Computed values

* NH4CrCl3 (Pnma): r2SCAN+rVV10 average volume per atom 13 Å³ per atom
* WMoSeS3 (P3m1): r2SCAN+rVV10 electron density-of-states effective mass 2.0 m0, N_C (300 K) 7e+19 cm^-3, energy offset of the second conduction band from the first 0.00 eV, effective mass (holes) 0.89 m0, hole density-of-states effective mass 1.3 m0, effective density of states in the valence band at 300 K 3.9e+19 cm^-3
* Mg2Au3Ga2 (C2/m): r²SCAN mean Bader atomic volume of magnesium 6.4 Å³, mean Bader atomic volume of gold 28.2 Å³, mean Bader atomic volume of gallium 16.6 Å³
* NbMnCo2 (Fm-3m): r²SCAN bare conduction-electron plasma energy E_p 3.91 eV, energy of the lowest-lying plasmon 9.85 eV, α_s (opaque sample) 47 %, light transmittance τ_v of a 10 nm layer 16 %, average interband ε₂ between 800 and 2500 nm 20
* Sr2Cu3GaGe4 (P-4m2): r²SCAN colour parameter L* 74, redness (a*) 0.00, CIE b* -3, metric chroma C*_ab 3
* Mg5Pd2AuIn2 (P4/mbm): r²SCAN imaginary part of the dielectric constant due to interband transitions at 0.5 eV 163, imaginary part of the dielectric constant due to interband transitions at 0.75 eV 80, imaginary part of the dielectric constant due to interband transitions at 1 eV 48, imaginary part of the dielectric constant due to interband transitions at 1.25 eV 32, imaginary part of the dielectric constant due to interband transitions at 1.5 eV 17, imaginary part of the dielectric constant due to interband transitions at 2 eV 11
* AgHgPS4 (1 0 -1) (Pc), top layer half a layer of S, then 2 S and, on the other side, top layer half a layer of S, then S and AgHgP: r²SCAN mean surface energy γ 0.40 J/m2, E_SS − E_V (filled surface states) 0.83 eV, average isotropic surface stress (positive = tensile) 0.4 N/m
* Y2Mn3P4 (P21/m): r2SCAN+rVV10 formation energy from the elements -1.1 eV per atom
* Mg2VF6 (P42/mnm), at 600 K: r2SCAN+U phononic part of the thermal conductivity 6.7 W/(m K), lattice thermal conductivity without isotope scattering 6.7 W/(m K), phonon thermal conductivity for a grain size of 100 nm 5.7 W/(m K), lattice component of thermal diffusivity 1.9 mm²/s, ρc_v 3.44 MJ/(m³ K), heat-capacity-weighted phonon–phonon linewidth in per cent of frequency 3.1
* Al0.25Sc3.75C3 (I-43d), configurationally random alloy: HSE bandgap calculated with spin–orbit coupling (SOC) 1.14 eV
* AuInS2 (P63/mmc): r2SCAN + spin-orbit coupling (remark: The undoped crystal's own electrons and holes change the coefficient by 10 μV/K or more up to 10¹⁸ per cm³ at 900 K, and the second set's often at heavier doping and lower temperature too. Those values hang on the gap, and on giving electrons and holes the same relaxation time. r2SCAN usually makes a gap too narrow. HSE06 gives these bands a gap of 1.82 eV) intrinsic thermopower at 900 K -308 μV K⁻¹
* Sc6CSb2 (Fm-3m): r²SCAN colour parameter L* 64, redness (a*) 5, CIE b* -5, metric chroma C*_ab 7
* ordered CdTe0.25Se0.25S0.5 (I-42m), vacancy on the S sublattice (V_{S}), in the growth that favours it most: r2SCAN+rVV10 with HSE06 band edges (remark: further charges may be stable) charge-state +2 formation energy (E_F at the VB maximum) -0.60 eV, charge-state +1 formation energy (E_F at the VB maximum) 0.80 eV, charge-state 0 formation energy (E_F at the VB maximum) 1.41 eV
* Cd4Se3S (Pmn21), interstitial Se: r2SCAN+rVV10 with HSE06 band edges emission FWHM at 300 K for electron capture in charge state +1 0.33 eV
* Chevrel-phase DyMo6S8 (01-12), top layer S, then half a layer of S and Mo: r²SCAN work function 5.2 eV
* NbWS4 (P1), neutral H interstitial defect (H_{i}), 36-atom cell: r2SCAN+D3(BJ) N(E) within ~0.4 eV of E_F 0.359 states/eV per atom
* Pt3GaO8 (R-3m): r2SCAN+rVV10 ρ × λ (worst axis) 165 ×10⁻¹⁶ Ω m², current spin polarization -100 %
* Cr2AuSe4 (Fd-3m), spins tetrahedral: DFT-LDA maximum site-projected spin moment 2.646 Bohr magnetons, magnetic energy difference ΔE vs. the FM-start calculation 112.9 meV per Cr atom
* ordered Zn0.6Cd0.2Hg0.2Se0.2Te0.8 (Pm), -1.5% uniaxial strain along [010]: GGA-PBEsol average volume per atom 29 Å³ per atom
* Li4CoH6 (P4/mnc): r²SCAN 400–700 nm absorption cross section per volume of a sphere in water in the small-particle limit 11 μm²/μm³, 700–1350 nm absorption cross section per volume of a sphere in water in the small-particle limit 34 μm²/μm³
* CsCl-type DyZn: r²SCAN imaginary part of the dielectric constant due to interband transitions at 0.5 eV 18, imaginary part of the dielectric constant due to interband transitions at 0.75 eV 16, imaginary part of the dielectric constant due to interband transitions at 1 eV 15, imaginary part of the dielectric constant due to interband transitions at 1.25 eV 19, imaginary part of the dielectric constant due to interband transitions at 1.5 eV 21, imaginary part of the dielectric constant due to interband transitions at 2 eV 19
* Ba2YbCmO6 (Fm-3m): HSE calculated bandgap 0.8 eV
* Pm-3m LaPd3(100) on C2/m AlNbO4(001): r2SCAN+rVV10 closest atomic contact across the interface 2.25 Å
* BaCa2Sb2 (0001) (P-3m1), top layer Ca, then Sb: r2SCAN+rVV10 outward displacement of the outermost Ca atoms relative to the slab centre -0.06 Å
* corundum-type Mg4Nb2O9, Dy on the Mg site (Dy_{Mg}), site 4d at 1/3 2/3 0.31: r2SCAN with HSE06 band edges (remark: further charges may be stable) emission bandwidth at 300 K for hole capture by a center of charge 0 0.71 eV
* AgPbSeF (P4/nmm), -1% biaxial strain in the (001) plane: N12 energy relative to the unstrained structure 1.056 meV per atom, mean in-plane stress (negative in compression) -0.779 GPa
* Ni12Zn3Al (P4/mmm): r²SCAN net magnetization 0.3 μB/atom
* Ni5AgSe (P4/mmm): r²SCAN formation energy from the elements 0.1 eV per atom
* V4CoIr4 (I4/mmm): r²SCAN EFG V_zz (V) -1.01 ×10²¹ V/m², asymmetry parameter of the electric field gradient at V 0.51, V quadrupolar coupling constant C_Q (absolute value) 1.27 MHz, frequency of the uppermost V NQR line 0.264 MHz, EFG V_zz (Co) 2.07 ×10²¹ V/m², asymmetry parameter of the electric field gradient at Co 0.00
* KCu2NbSe4 (Ama2), vacancy on the K sublattice (V_{K}), in the growth that favours it most: r2SCAN+rVV10 with HSE06 band edges midgap formation energy 0.26 eV
* ordered Ba0.5Ca0.5ZnGe (10-11) (P-3m1), top layer Zn, then Ge: r²SCAN work function 3.6 eV
* hexagonal close-packed xenon: r2SCAN shifted to the HSE06 gap + spin-orbit coupling long-wavelength refractive index 1.56, high-frequency relative permittivity 2.42, index of refraction n for 589 nm light 1.57, birefringence in the long-wavelength limit 0.000, birefringence value (Δn) at λ = 589 nm 0.000, Abbe number 48; vs experiment: Xe (solid, Fm-3m): refractive index = 1.443 (at 546.1 nm, solid at the triple point), electronic permittivity = 2